Compound, Space group, Functional, Unit cell volume [Å³], Number of formula units Z
TaNb3, "Fm-3m, no. 225", DFT-PBE, 290.3, 4
TiV2O6, P-1, r2SCAN+U, 419.0, 4